{"compound": "TiCa3OS4", "space_group": "P-1", "method": "r2SCAN", "volume of the unit cell [Å³]": 1519, "number of atoms in the cell": 72}
{"compound": "Au3PdSr2Ge4", "space_group": "C222", "method": "r2SCAN", "volume of the unit cell [Å³]": 420.5, "number of formula units Z": 2, "volume per atom [Å³]": 21.03}
{"compound": "Cu4Ge2TeSSe4", "space_group": "Cm", "method": "PBEsol", "volume of the unit cell [Å³]": 1031, "number of atoms in the cell": 48, "volume per atom [Å³]": 21.48}
{"compound": "NaK2Br3", "space_group": "Immm", "method": "PET-OMat-S (machine-learned potential)", "volume of the unit cell [Å³]": 412.2, "number of formula units Z": 2, "volume per atom [Å³]": 34.35}
{"compound": "Mn2Si", "space_group": "P63/mmc", "method": "r2SCAN", "volume of the unit cell (Z = 2) [Å³]": 75.78}
{"compound": "C29H23OP", "space_group": "Cc", "method": "rVV10", "volume of the unit cell (216 atoms) [Å³]": 2163}
{"compound": "TaNiAl2", "space_group": "P4/mmm", "method": "r2SCAN", "volume of the unit cell (Z = 1) [Å³]": 56.33}
{"compound": "Sn3HfS8", "space_group": "Pmmm", "method": "PBEsol", "volume of the unit cell (12 atoms) [Å³]": 267.6}
{"compound": "Al2Zn2Ce", "space_group": "I4/mmm", "method": "r2SCAN", "volume of the unit cell [Å³]": 192.2, "number of formula units Z": 2}
{"compound": "Al2YN3", "space_group": "Amm2", "method": "PBEsol", "volume of the unit cell (24 atoms) [Å³]": 296.7}
{"compound": "C49 ZrSi2", "method": "OFR2", "volume of the unit cell (Z = 4) [Å³]": 199.6}
{"compound": "HfLa2O5", "space_group": "Cmcm", "method": "PBE", "volume of the unit cell (32 atoms) [Å³]": 477.4}
{"compound": "CrY", "space_group": "P6/mmm", "method": "r2SCAN", "volume of the unit cell (4 atoms) [Å³]": 112.2}
{"compound": "InRuZr2", "space_group": "P4/mmm", "method": "SCAN+rVV10", "volume of the unit cell [Å³]": 78.43, "number of formula units Z": 1, "volume per atom [Å³]": 19.61}
{"compound": "Mg3TeSe2", "space_group": "Immm", "method": "r2SCAN", "volume of the unit cell (12 atoms) [Å³]": 268.4, "volume per atom [Å³]": 22.37}
{"compound": "Rb2Te2", "space_group": "P-62m", "method": "r2SCAN+rVV10", "volume of the unit cell (12 atoms) [Å³]": 559.6, "volume per atom [Å³]": 46.63}